Simulation summary

* AsAl3B2N6 (space group #156): rev-vdW-DF2 volume of the unit cell (12 atoms) 114.2 Å³
* alpha-CsPbCl3: PET-OMAD-S (machine-learned potential) unit-cell volume (5 atoms) 177.2 Å³
* TaO2 (space group #61): r2SCAN unit cell volume (24 atoms) 278.2 Å³, volume per atom 11.59 Å³
* HgAl2 (space group #225): PET-OMat-S (machine-learned potential) unit-cell volume 251.1 Å³, number of atoms in the cell 12
* Zr2MnZn (space group #123): PBEsol volume of the unit cell 66.41 Å³, number of atoms in the cell 4, volume per atom 16.60 Å³
* Fr2CuAgS4 (space group #38): HISS cell volume 605.5 Å³, number of formula units Z 2
* Be3MgS3Se (space group #156): PBEsol unit-cell volume 135.1 Å³, number of formula units Z 1
* Ba6BiB3S12 (space group P21/c): AM05 unit-cell volume 2219 Å³, number of formula units Z 4
* MgCd2BeTe4 (space group #82): r²SCAN+rVV10 cell volume (Z = 2) 492.2 Å³
* Nb3Pd (space group #65): r2SCAN conventional cell volume 136.7 Å³, number of formula units Z 2
* Al2PAs (space group #26): PBE cell volume 177.2 Å³, number of formula units Z 2
* CsTlPb2F6 (space group #146): PBE cell volume (hexagonal axes) 675.9 Å³, number of formula units Z 3, volume per atom 22.53 Å³